DFT-r2SCAN gives monoclinic Cu4Ti3O8 in P2/m, no. 10 a cell volume V (Z = 1) of 177.9 Å³.

DFT-HSE06 gives tetragonal IrInO4 in I41md, no. 109 a cell volume V of 279.1 Å³ and a number of formula units Z of 4.

DFT-r2SCAN predicts that tetragonal Ca2Ir in I4/mcm, no. 140 has a cell volume V (Z = 4) of 301.8 Å³.

AM05 gives cubic B4Sb3As in P-43m, no. 215 a cell volume V (Z = 1) of 134.3 Å³ and a volume per atom of 16.78 Å³.

EAM (force field) predicts that tetragonal Fe2PtNi in I4/mmm, no. 139 has a cell volume V (Z = 2) of 94.24 Å³.

DFT-PBEsol gives orthorhombic RuCo3Ni in Imm2, no. 44 a cell volume V (10 atoms) of 109.5 Å³ and a volume per atom of 10.95 Å³.

PET-OMAD-S (machine-learned potential) gives trigonal Ge15Si in P3m1, no. 156 a cell volume V (16 atoms) of 361.1 Å³.

vdW-DF-cx predicts that HfSiO4 in Pmma has a cell volume V of 277.1 Å³ and a number of atoms in the cell of 12.

DFT-PBE predicts that rhombohedral Ni2Mn5O12 in R-3, no. 148 has a cell volume V (hexagonal axes, Z = 3) of 530.7 Å³.

DFT-PBEsol gives trigonal BaCa3Al8 in P3m1, no. 156 a cell volume V of 263.1 Å³, a number of formula units Z of 1 and a volume per atom of 21.92 Å³.

DFT-r2SCAN gives monoclinic Sn2Sb2Te3S2 in Cm, no. 8 a cell volume V (Z = 2) of 573.2 Å³.

MACE-MPA-0 (machine-learned potential) predicts that tetragonal GaNbO4 (gallium niobate) in I-4m2, no. 119 has a cell volume V of 152.5 Å³ and a number of formula units Z of 2.

DFT-PBEsol predicts that Co3PtNi3 in R3m has a cell volume V (hexagonal axes) of 237.3 Å³, a number of formula units Z of 3 and a volume per atom of 11.30 Å³.

DFT-HSE06 predicts that tetragonal Ba2Mg in I4/mmm, no. 139 has a cell volume V (Z = 2) of 305.7 Å³ and a volume per atom of 50.94 Å³.

rigid-ion Morse (force field) predicts that Li2O in Pnma has a cell volume V of 93.20 Å³ and a number of atoms in the cell of 12.

rev-vdW-DF2 gives defect chalcopyrite HgIn2Te4 a cell volume V of 497.7 Å³, a number of formula units Z of 2 and a volume per atom of 35.55 Å³.

DFT-r2SCAN predicts that rhombohedral SrSiF6 (strontium hexafluorosilicate) in R-3m, no. 166 has a cell volume V (hexagonal axes) of 279.4 Å³ and a number of formula units Z of 3.

r²SCAN+D4 gives 1T-germanium ditelluride a cell volume V (Z = 1) of 85.68 Å³ and a volume per atom of 28.56 Å³.

DFT-r2SCAN gives quartz (silica) in P3221, no. 154 a cell volume V of 113.5 Å³, a number of atoms in the cell of 9 and a volume per atom of 12.61 Å³.

r²SCANh predicts that orthorhombic LuAu2ScSe2S2 in Pmc21, no. 26 has a cell volume V (Z = 2) of 369.0 Å³.

DFT-PBEsol gives rhombohedral HfSn5N8 in R-3m, no. 166 a cell volume V (hexagonal axes) of 553.1 Å³, a number of atoms in the cell of 42 and a volume per atom of 13.17 Å³.

r²SCAN+D3(BJ) gives trigonal Mo3S3Se2Te in P3m1, no. 156 a cell volume V (Z = 1) of 178.3 Å³.

DFT-PBEsol gives orthorhombic Ba4SeTe3 in Pmmm, no. 47 a cell volume V of 321.3 Å³ and a number of formula units Z of 1.

LAK gives tetragonal CaIr2SiSn in I4mm, no. 107 a cell volume V (10 atoms) of 195.1 Å³ and a volume per atom of 19.51 Å³.